Calculated properties

Nb₂Si [P3̄m1]
functional: r2SCAN meta-GGA
direction-averaged ρλ: 12.31 10⁻¹⁶ Ω m²
in-plane ρλ product: 11.04 10⁻¹⁶ Ω m²
ρλ product along [001]: 15.99 10⁻¹⁶ Ω m²
Voigt-Reuss-Hill Poisson ratio ν_VRH: 0.366
polycrystalline P-wave velocity: 5.683 km/s
transverse elastic wave velocity in the polycrystal: 2.610 km/s

YGa2 [P6/mmm]
functional: GGA-PBEsol
direction-averaged ρλ: 14.31 10⁻¹⁶ Ω m²
in-plane ρλ product: 13.21 10⁻¹⁶ Ω m²
ρλ product along [001]: 17.16 10⁻¹⁶ Ω m²
Voigt-Reuss-Hill Poisson ratio ν_VRH: 0.209
polycrystalline P-wave velocity: 5.050 km/s
transverse elastic wave velocity in the polycrystal: 3.064 km/s

SrMgSi [P-6m2]
functional: GGA-PBEsol
direction-averaged ρλ: 32.98 10⁻¹⁶ Ω m²
in-plane ρλ product: 47.97 10⁻¹⁶ Ω m²
ρλ product along [001]: 20.29 10⁻¹⁶ Ω m²
Voigt-Reuss-Hill Poisson ratio ν_VRH: 0.240
polycrystalline P-wave velocity: 4.958 km/s
transverse elastic wave velocity in the polycrystal: 2.900 km/s

NiRhAl₂ [P4/mmm], on the lattice of TiRhAl2
functional: GGA-PBEsol
direction-averaged ρλ: 9.912 10⁻¹⁶ Ω m²
in-plane ρλ product: 13.93 10⁻¹⁶ Ω m²
ρλ product along [001]: 6.286 10⁻¹⁶ Ω m²

TiRhCoAl [P4mm]
functional: GGA-PBEsol
direction-averaged ρλ: 14.60 10⁻¹⁶ Ω m²
in-plane ρλ product: 11.21 10⁻¹⁶ Ω m²
ρλ product along [001]: 36.85 10⁻¹⁶ Ω m²
Voigt-Reuss-Hill Poisson ratio ν_VRH: 0.338
polycrystalline P-wave velocity: 6.292 km/s
transverse elastic wave velocity in the polycrystal: 3.114 km/s

MoTiN2 [P-6m2]
functional: GGA-PBEsol
direction-averaged ρλ: 10.26 10⁻¹⁶ Ω m²
in-plane ρλ product: 9.126 10⁻¹⁶ Ω m²
ρλ product along [001]: 13.66 10⁻¹⁶ Ω m²
Voigt-Reuss-Hill Poisson ratio ν_VRH: 0.280
polycrystalline P-wave velocity: 8.612 km/s
transverse elastic wave velocity in the polycrystal: 4.761 km/s

Nb2CSi [P-6m2]
functional: r2SCAN meta-GGA
direction-averaged ρλ: 20.96 10⁻¹⁶ Ω m²
in-plane ρλ product: 17.30 10⁻¹⁶ Ω m²
ρλ product along [001]: 36.27 10⁻¹⁶ Ω m²
Voigt-Reuss-Hill Poisson ratio ν_VRH: 0.343
polycrystalline P-wave velocity: 6.751 km/s
transverse elastic wave velocity in the polycrystal: 3.297 km/s

NbRu₂Al [P4/mmm]
functional: GGA-PBEsol
direction-averaged ρλ: 19.94 10⁻¹⁶ Ω m²
in-plane ρλ product: 15.98 10⁻¹⁶ Ω m²
ρλ product along [001]: 39.61 10⁻¹⁶ Ω m²
Voigt-Reuss-Hill Poisson ratio ν_VRH: 0.291
polycrystalline P-wave velocity: 6.502 km/s
transverse elastic wave velocity in the polycrystal: 3.531 km/s